crystal	space group	system	functional	remark	energy of formation [eV per atom]
ordered YP0.75Sb0.25	Cmmm, No. 65	-	DFT-HSE06	-	-1.70
GaHf2As3	P-4m2, No. 115	-	DFT-HSE06	doubtful: it includes the strain energy of another functional's geometry	-0.82
ordered AlSb0.5P0.5	I-42d, No. 122	-	DFT-r2SCAN	-	-0.47
RhLa4Si3	Pmm2, No. 25	-	DFT-r2SCAN	-	-0.78
ZnBa2SbSe5	Cmc21, No. 36	-	r²SCAN+rVV10	-	-1.31
NaBaGeTaO6	F-43m, No. 216	-	DFT-HSE06	-	-2.46
Co2WNb3Si4	C2, No. 5	-	PET-OMat-S (machine-learned potential)	-	-0.59
Sc2InAl3N6	Pm	-	DFT-PBEsol	-	-1.22
RbNaZnSe2	I-4m2	-	PET-OMat-S (machine-learned potential)	-	-0.91
YSiNO2	Imma, No. 74	-	DFT-PBEsol	-	-2.50
AlBa3O5	I4/mcm, No. 140	-	DFT-r2SCAN	-	-2.84
Cu6Pt	R-3m, No. 166	-	DFT-r2SCAN	-	-0.05
Ba2PuO2(PO4)2	C2/m	-	r²SCAN+U	-	-3.02
Rh3MoMg2	P4/mmm, No. 123	-	DFT-r2SCAN	-	-0.35
GaCdCuS3	Cm, No. 8	P1 site ordering, fraction of unlike pairs = 57%	DFT (LDA)	doubtful: it includes the strain energy of another functional's geometry	-0.63
Mg4Ag3KF12	Im-3, No. 204	-	DFT-r2SCAN	-	-2.97